Computed values

crystal & symmetry & functional & result \\
\hline
orthorhombic Sn2SiGe3 & Cmc21, No. 36 & DFT (PBE) & cell volume V 645.8 Å³; number of formula units Z 4 \\
tetragonal Hg2Be2S3Te & P4mm, No. 99 & r2SCAN meta-GGA & cell volume 164.8 Å³; number of formula units Z 1 \\
Sr2IrO2S2 & Imm2 & MACE-MPA-0 (machine-learned potential) & volume of the conventional unit cell 265.8 Å³; number of formula units Z 2 \\
monoclinic CuZr3Te6 & C2/m, No. 12 & DFT (PBEsol) & volume of the conventional unit cell 1106 Å³; number of formula units Z 4 \\
monoclinic Zr2TaCo3 & Cm, No. 8 & DFT (PBEsol) & unit-cell volume (Z = 4) 366.2 Å³; volume per atom 15.26 Å³ \\
hexagonal niobium(III) nitride & P63mc, No. 186 & DFT (PBEsol) & unit cell volume 51.43 Å³; number of atoms in the cell 4 \\
orthorhombic Hg2STe & Pmc21, No. 26 & vdW-DF3-opt2 & volume of the conventional unit cell (8 atoms) 246.6 Å³ \\
cubic CsKRbIrH6 & F-43m, No. 216 & DFT (PBEsol) & volume of the conventional unit cell (Z = 4) 649.0 Å³ \\
tetragonal ScAu2 & I4/mmm, No. 139 & HSEsol & volume of the conventional unit cell (6 atoms) 106.6 Å³ \\
cubic TaNb3Rh12 & Im-3m, No. 229 & MS1 & volume of the unit cell (32 atoms) 458.3 Å³ \\
tetragonal Mn10FeNiCo8 & I4/mmm, No. 139 & DFT (PBEsol) & conventional cell volume (Z = 2) 445.3 Å³ \\
cubic HfIr2Zn & Fm-3m, No. 225 & PET-OMat-S (machine-learned potential) & cell volume V (16 atoms) 251.8 Å³ \\
tetragonal Nb2Ge & P4/nmm, No. 129 & PET-MAD-S 1.6 (machine-learned potential) & cell volume V (6 atoms) 102.6 Å³ \\
rhombohedral La3ZnN & R-3c, No. 167 & SevenNet-l3i5 (machine-learned potential) & unit cell volume (hexagonal axes) 781.8 Å³; number of atoms in the cell 30 \\
MgMnTe2 & P-4m2 & PBE+U & unit cell volume (Z = 1) 136.7 Å³ \\
AgGaSnO4 & I-4 & HSE06 hybrid DFT & unit cell volume 233.1 Å³; number of formula units Z 2; volume per atom 16.65 Å³ \\
orthorhombic Hf2ZnN & Cmcm, No. 63 & r2SCAN meta-GGA & cell volume V 239.4 Å³; number of formula units Z 4 \\
rhombohedral Au3AsSe3 & R3c, No. 161 & r2SCAN meta-GGA & cell volume (hexagonal axes, Z = 6) 1020 Å³ \\
CuPt-ordered Ga2SbAs & R3m, No. 160 & BLYP & volume of the conventional unit cell (hexagonal axes, 12 atoms) 348.4 Å³; volume per atom 29.04 Å³ \\
AuI & Cmme & r2SCAN+D3(BJ) & unit cell volume (8 atoms) 260.7 Å³ \\
scandium orthoaluminate perovskite & Pnma, No. 62 & r2SCAN meta-GGA & cell volume V 185.6 Å³; number of formula units Z 4; volume per atom 9.280 Å³ \\
tetragonal Zr2CN & P4/mmm, No. 123 & PET-OMAD-S (machine-learned potential) & volume of the unit cell 48.92 Å³; number of atoms in the cell 4 \\
orthorhombic PtAgCuAl & Pmmm, No. 47 & WC & unit cell volume (Z = 1) 57.26 Å³ \\
hexagonal AuInO2 & P63/mmc, No. 194 & r2SCAN meta-GGA & cell volume V (8 atoms) 118.6 Å³ \\
cubic TiMnFeSi & F-43m, No. 216 & r2SCAN meta-GGA & conventional cell volume 184.5 Å³; number of atoms in the cell 16; volume per atom 11.53 Å³ \\
orthorhombic CaLa3Se4 & Cmmm, No. 65 & DFT (PBEsol) & unit cell volume (Z = 2) 428.4 Å³ \\
double perovskite strontium nickel tungstate & I4/m, No. 87 & r2SCAN meta-GGA & conventional cell volume 244.2 Å³; number of formula units Z 2 \\
tetragonal Hf2CrN3 & I4/mmm, No. 139 & DFT (PBEsol) & volume of the conventional unit cell (12 atoms) 128.6 Å³; volume per atom 10.72 Å³ \\
orthorhombic FeGaAl & Pmmm, No. 47 & DFT-LDA & unit cell volume 42.94 Å³; number of atoms in the cell 3 \\
HoAgPF & P4/nmm & r2SCAN meta-GGA & unit-cell volume 129.8 Å³; number of atoms in the cell 8 \\
rhombohedral AgCuIBr & R3m, No. 160 & r2SCAN+rVV10 & cell volume V (hexagonal axes) 613.0 Å³; number of formula units Z 6 \\
trigonal WMo2 & P-3m1, No. 164 & EAM (force field) & unit-cell volume (3 atoms) 47.40 Å³; volume per atom 15.80 Å³ \\